Calculated properties

| formula | space group | method | formation enthalpy [eV atom⁻¹] |
|---|---|---|---|
| Ta2MoN3 | P-6 | MACE-MPA-0 (machine-learned potential) | -0.74 |